DFT results

* glassy Ta₁₆.₁Si₁₄.₇Mg₅O₄₃N₂₁.₂: r²SCAN (remark: a learned potential made the glass) ΔEf -2.235 eV per atom
* glassy Si₁₅.₇Al₁₂.₃Sr₁₁.₅Ti₃O₃₈N₁₉.₆: r²SCAN (remark: a learned potential made the glass) ΔEf -2.452 eV per atom
* glassy germanium-tellurium-selenium (27 at.% Ge, 17.5 at.% Te and 55.5 at.% Se): r2SCAN+D3 (remark: a learned potential made the glass) ΔEf -0.116 eV per atom
* glassy arsenic-sulfur (28 at.% As and 72 at.% S): r2SCAN+D3 (remark: a learned potential made the glass) ΔEf -0.020 eV per atom